Simulation summary

r²SCAN gives Sc₄TiNi₅ (space group P4/mmm, #123) a C11 of 186 GPa, a C12 of 92.7 GPa, a C13 of 97.2 GPa, a C33 of 176 GPa, a C44 of 49.4 GPa and a C66 of 52.2 GPa. r²SCAN predicts that SrGa₂(SeO₃)₄ (space group P-1, #2) has a C24 of 11.3 GPa, a C25 of -4.6 GPa, a C26 of 1.1 GPa, a C34 of 5.2 GPa, a C35 of 4.0 GPa and a C36 of 9.5 GPa. r2SCAN+rVV10 gives PdN₂F₃ (space group C2/m, #12) a C11 of 22.8 GPa, a C12 of 14.0 GPa, a C13 of 11.2 GPa, a C22 of 133 GPa, a C23 of 13.7 GPa and a C33 of 26.0 GPa. r2SCAN+rVV10 gives C₁₄H₁₀BrNO₂ (space group Cc, #9) a C46 of 3.2 GPa.